* BaCu6P2 [I4/mmm]: r²SCAN+rVV10 net magnetic moment μ 0.0 μB/atom
* Ra3Pd2Hg4 [P-62m]: r2SCAN net magnetic moment μ 0.0 μB/atom
* Sr4Al6WO16 [I-4]: r2SCAN net magnetic moment μ 0.0 μB/atom
* GdBC [P-6m2]: r2SCAN net magnetic moment μ 0.0 μB/atom
* BaCuSb [P6_3/mmc]: HSE06 net magnetic moment μ 0.0 μB/atom
* Ba2PdTeO6 [Fm-3m]: PBE net magnetic moment μ 0.0 μB/atom
* TlIn5Se8 [C2/m]: r²SCAN+rVV10 net magnetic moment μ 0.0 μB/atom
* BaZn4SiP2 [P4/mmm]: r2SCAN net magnetic moment μ 0.0 μB/atom